DFT results

According to PBE, Sr2YSbO6 (P21/c) has a mass per unit volume of 5.55 g/cm³, an energy above the convex hull of competing phases of -79 meV per atom and an atomisation energy per atom of 5.55 eV atom⁻¹.
According to r2SCAN, orthorhombic KBa2Nb3O10 (Amm2, #38) has a mass per unit volume of 5.42 g/cm³ and an atomisation energy per atom of 6.33 eV atom⁻¹.
In the lab, CrOCl (Pmmn) shows a density of 3.5 g/cm³. According to r2SCAN+rVV10, tetragonal chromium(III) oxide chloride (CrOCl) (I4/m, #87) has a mass per unit volume of 3.82 g/cm³ and an atomisation energy per atom of 4.61 eV atom⁻¹.
At the r2SCAN level, V4AlGeC2 (P-6m2) shows a mass per unit volume of 5.77 g/cm³, an energy above the convex hull of competing phases of 4 meV per atom, an atomisation energy per atom of 5.73 eV atom⁻¹ and a total density of states (TDOS) at EF of 0.42 per eV per atom.
At the r2SCAN level, orthorhombic Lu2Co5B4 (Fmmm, #69) shows a mass per unit volume of 9.61 g/cm³, an energy above the convex hull of competing phases of 15 meV per atom, an atomisation energy per atom of 5.66 eV atom⁻¹ and a total density of states (TDOS) at EF of 0.36 per eV per atom.
At the r2SCAN+rVV10 level, tetragonal AgHgAuI4 (I-4, #82) shows a mass per unit volume of 6.72 g/cm³, an energy above the convex hull of competing phases of 61 meV per atom and an atomisation energy per atom of 2.11 eV atom⁻¹.
According to r2SCAN+D4, HgIBr (P213) has a mass per unit volume of 5.73 g/cm³ and an energy above the convex hull of competing phases of 47 meV per atom.
According to r2SCAN, monoclinic Si(SeO3)2 (P21, #4) has a mass per unit volume of 4.06 g/cm³, an energy above the convex hull of competing phases of 79 meV per atom and an atomisation energy per atom of 4.37 eV atom⁻¹.